Simulation summary

Pd2InAl (space group P4/mmm); DFT (r2SCAN); electrons per atom (filled shells, Pd 4d) 9.4; band centre from the Fermi level (filled shells, Pd 4d) -3.68 eV; electrons per atom (filled shells, In 5s) 1.0; band centre from the Fermi level (filled shells, In 5s) -6.77 eV; electrons per atom (filled shells, In 5p) 2.1; band centre from the Fermi level (filled shells, In 5p) -3.93 eV
V2MnCo3Ga2 (space group Pn-3m); DFT (r2SCAN); electrons per atom (filled shells, V 3d) 3.9; band centre from the Fermi level (filled shells, V 3d) -2.49 eV; electrons per atom (filled shells, Mn 3d) 5.9; band centre from the Fermi level (filled shells, Mn 3d) -2.62 eV; electrons per atom (filled shells, Co 3d) 7.9; band centre from the Fermi level (filled shells, Co 3d) -2.41 eV
HoZnPO (space group R-3m); DFT (r2SCAN); electrons per atom (filled shells, Ho 5d) 1.5; band centre from the valence band top (filled shells, Ho 5d) -4.76 eV; electrons per atom (filled shells, Zn 3d) 10; band centre from the valence band top (filled shells, Zn 3d) -7.54 eV; electrons per atom (filled shells, P 3p) 4.6; band centre from the valence band top (filled shells, P 3p) -3.09 eV
Ti4Rh2Zn3 (space group C2/m); DFT (r2SCAN); electrons per atom (filled shells, Ti 3d) 3.0; band centre from the Fermi level (filled shells, Ti 3d) -1.77 eV; electrons per atom (filled shells, Rh 4d) 8.4; band centre from the Fermi level (filled shells, Rh 4d) -3.26 eV; electrons per atom (filled shells, Zn 3d) 9.9; band centre from the Fermi level (filled shells, Zn 3d) -7.34 eV
La2Bi4O9 (space group C2); DFT (r2SCAN); electrons per atom (filled shells, La 5d) 1.1; band centre from the valence band top (filled shells, La 5d) -3.01 eV; electrons per atom (filled shells, La 4f) 0.2; band centre from the valence band top (filled shells, La 4f) -1.94 eV; electrons per atom (filled shells, Bi 6s) 1.7; band centre from the valence band top (filled shells, Bi 6s) -8.67 eV
CaLa2Rh (space group R-3m); DFT (r2SCAN); electrons per atom (filled shells, La 5d) 2.1; band centre from the Fermi level (filled shells, La 5d) -1.78 eV; electrons per atom (filled shells, La 4f) 0.2; band centre from the Fermi level (filled shells, La 4f) -2.22 eV; electrons per atom (filled shells, Rh 4d) 8.3; band centre from the Fermi level (filled shells, Rh 4d) -2.85 eV
NiScF5 (space group C2/c); r2SCAN+U; electrons per atom (filled shells, Ni 3d) 8.1; band centre from the valence band top (filled shells, Ni 3d) -1.42 eV; electrons per atom (filled shells, Sc 3d) 1.0; band centre from the valence band top (filled shells, Sc 3d) -3.42 eV; electrons per atom (filled shells, F 2p) 5.6; band centre from the valence band top (filled shells, F 2p) -2.90 eV
Ba5Ga3Al2Sn (space group P-6m2); DFT (r2SCAN); electrons per atom (filled shells, Ba 5p) 6.0; band centre from the Fermi level (filled shells, Ba 5p) -14.47 eV; electrons per atom (filled shells, Ga 4s) 1.1; band centre from the Fermi level (filled shells, Ga 4s) -6.61 eV; electrons per atom (filled shells, Ga 4p) 2.7; band centre from the Fermi level (filled shells, Ga 4p) -2.76 eV
AgZnFeF6 (space group P-31c); r2SCAN+U; electrons per atom (filled shells, Ag 4d) 9.9; band centre from the valence band top (filled shells, Ag 4d) -0.59 eV; electrons per atom (filled shells, Zn 3d) 10; band centre from the valence band top (filled shells, Zn 3d) -4.59 eV; electrons per atom (filled shells, Fe 3d) 5.5; band centre from the valence band top (filled shells, Fe 3d) -6.96 eV
C8H9F8N4NiP (space group C2/c); r2SCAN+rVV10; electrons per atom (filled shells, N 2p) 3.2; band centre from the valence band top (filled shells, N 2p) -4.93 eV; electrons per atom (filled shells, H 1s) 0.6; band centre from the valence band top (filled shells, H 1s) -6.43 eV; electrons per atom (filled shells, F 2p) 5.6; band centre from the valence band top (filled shells, F 2p) -4.84 eV
Gd3ScO6 (space group Cmc21); DFT (r2SCAN); electrons per atom (filled shells, Gd 5d) 1.2; band centre from the valence band top (filled shells, Gd 5d) -2.27 eV; electrons per atom (filled shells, Gd 4f) 7.1; band centre from the valence band top (filled shells, Gd 4f) -2.04 eV; electrons per atom (filled shells, Sc 3d) 1.3; band centre from the valence band top (filled shells, Sc 3d) -2.20 eV
InSnF3 (space group Cmc21); r2SCAN+rVV10; electrons per atom (filled shells, Sn 5p) 0.9; band centre from the valence band top (filled shells, Sn 5p) -4.13 eV; electrons per atom (filled shells, F 2p) 5.6; band centre from the valence band top (filled shells, F 2p) -4.75 eV